Q: What does PET-OMat-S (machine-learned potential) give for beta-GeTe?
A: The volume of the conventional unit cell is 216.1 Å³ and the number of atoms in the cell is 8.

Task: estimate the r²SCAN result for hexagonal Mo3V5Zr4 (P-6m2).
Answer: volume of the conventional unit cell 209.8 Å³ and number of atoms in the cell 12

Task: estimate the r²SCAN result for tetragonal Bi4SiTe5 (I4/m).
Answer: volume of the conventional unit cell (Z = 2) 640.8 Å³

Q: What does r²SCAN give for tetragonal ordered Mg0.5Hg0.25Zn0.25S (I-42m)?
A: The volume of the conventional unit cell is 361.4 Å³ and the number of atoms in the cell is 16.

Q: What does PET-OMAD-S (machine-learned potential) give for Sc2In2C (R-3m)?
A: The volume of the conventional unit cell (hexagonal axes, 15 atoms) is 294.3 Å³ and the volume per atom is 19.62 Å³.

Task: estimate the r²SCAN result for Au4Al3 (I4/mmm).
Answer: volume of the conventional unit cell 230.6 Å³ and number of atoms in the cell 14

Task: estimate the PET-MAD-S 1.6 (machine-learned potential) result for MoSn3S8 (R-3m).
Answer: volume of the conventional unit cell (hexagonal axes, 36 atoms) 850.5 Å³

Task: estimate the r²SCAN result for monoclinic Ti4CeC2O4 (P2/m).
Answer: volume of the conventional unit cell 129.9 Å³, number of atoms in the cell 11 and volume per atom 11.81 Å³

Task: estimate the r²SCAN result for chalcopyrite ZnSiP2 (I-42d).
Answer: volume of the conventional unit cell (16 atoms) 302.7 Å³ and volume per atom 18.92 Å³

Q: What does PBEsol give for orthorhombic InSc4N5 (Immm)?
A: The volume of the conventional unit cell is 228.7 Å³ and the number of formula units Z is 2.

Q: What does EAM (force field) give for tetragonal Ti3ZrNi4 (I4/mmm) (remark: doubtful)?
A: The volume of the conventional unit cell is 461.6 Å³ and the number of formula units Z is 4.

Q: What does HSE06 give for Sr7CaP4 (R3m)?
A: The volume of the conventional unit cell (hexagonal axes) is 1508 Å³ and the number of formula units Z is 3.

Q: What does r2SCAN+rVV10 give for monoclinic In2Se5 (C2/m)?
A: The volume of the conventional unit cell (Z = 2) is 382.6 Å³.

Task: estimate the vdW-DF3-opt2 result for tetragonal Pd5YTe (P4/mmm).
Answer: volume of the conventional unit cell 128.7 Å³, number of atoms in the cell 7 and volume per atom 18.39 Å³

Q: What does SCAN give for cubic Mo2NbHf (Fm-3m)?
A: The volume of the conventional unit cell (Z = 4) is 273.5 Å³.

Task: estimate the WC result for Na2F3 (R-3c) (remark: doubtful: it relaxed to a cell whose proportions differ from the given one's by over 8%).
Answer: volume of the conventional unit cell (hexagonal axes, Z = 6) 446.2 Å³

Task: estimate the r²SCAN result for MgHgI2 (P63/mmc).
Answer: volume of the conventional unit cell 342.9 Å³ and number of formula units Z 2

Task: estimate the r²SCAN result for orthorhombic InPd2 (Pnma).
Answer: volume of the conventional unit cell (Z = 4) 198.5 Å³

Q: What does r²SCAN give for tetragonal InKSe2 (I4/mcm)?
A: The volume of the conventional unit cell is 460.8 Å³ and the number of formula units Z is 4.

Q: What does r2SCAN+rVV10 give for cubic antiperovskite Sr3AsN?
A: The volume of the conventional unit cell (Z = 1) is 129.9 Å³.

Task: estimate the HSE06 result for cubic BiPr3O6 (Ia-3).
Answer: volume of the conventional unit cell 1405 Å³, number of atoms in the cell 80 and volume per atom 17.56 Å³

Task: estimate the PBEsol result for Zr3Co3Ge2Si (P-6).
Answer: volume of the conventional unit cell (Z = 1) 133.2 Å³

Task: estimate the MS0 result for monoclinic Mo2V (P21/m).
Answer: volume of the conventional unit cell 88.60 Å³, number of formula units Z 2 and volume per atom 14.77 Å³

Task: estimate the PBEsol result for SrBi2O6 (P-31m).
Answer: volume of the conventional unit cell 144.2 Å³ and number of formula units Z 1